With DFT-r2SCAN, we obtain for Ca3TiTa3N8 (space group R-3m, #166) a real permittivity ε′ at 633 nm of 8.1 and an imaginary permittivity ε″ at 633 nm of 0.64. With DFT-r2SCAN, we obtain for LaPd6In6 (space group Immm, #71) a real permittivity ε′ at 633 nm of -3.7 and an imaginary permittivity ε″ at 633 nm of 19. Calculations on MgZn3Al (space group P21/m, #11) with DFT-r2SCAN yield a real permittivity ε′ at 633 nm of -27 and an imaginary permittivity ε″ at 633 nm of 41. With DFT-r2SCAN, we obtain for Pt3In (space group I4/mmm, #139) a real permittivity ε′ at 633 nm of -8.6 and an imaginary permittivity ε″ at 633 nm of 32. With DFT-r2SCAN, we obtain for Mn2GaB2 (space group Cmmm) a real permittivity ε′ at 633 nm of 4.8 and an imaginary permittivity ε″ at 633 nm of 14. With DFT-r2SCAN, we obtain for tetragonal SrNbO3 a real permittivity ε′ at 633 nm of -1.4 and an imaginary permittivity ε″ at 633 nm of 0.44. Calculations on NiRh5Al4 (space group P4/mmm, #123) with DFT-r2SCAN yield a real permittivity ε′ at 633 nm of -0.28 and an imaginary permittivity ε″ at 633 nm of 24. Calculations on NbMnGaC (space group P-3m1, #164) with DFT-r2SCAN yield a real permittivity ε′ at 633 nm of 6.4 and an imaginary permittivity ε″ at 633 nm of 22. Calculations on Sr2SbO2Te2 (space group C2/m, #12) with r2SCAN+rVV10 yield a real permittivity ε′ at 633 nm of 7.3 and an imaginary permittivity ε″ at 633 nm of 7.2. Calculations on Ta2FeB2 (space group Immm, #71) with DFT-r2SCAN yield a real permittivity ε′ at 633 nm of 2.8 and an imaginary permittivity ε″ at 633 nm of 18. With DFT-r2SCAN, we obtain for SrRh2Ga9 (space group P6/mmm, #191) a real permittivity ε′ at 633 nm of -4.2 and an imaginary permittivity ε″ at 633 nm of 40. Calculations on PrCuSi (space group P63/mmc, #194) with DFT-r2SCAN yield a real permittivity ε′ at 633 nm of -1.2 and an imaginary permittivity ε″ at 633 nm of 9.3.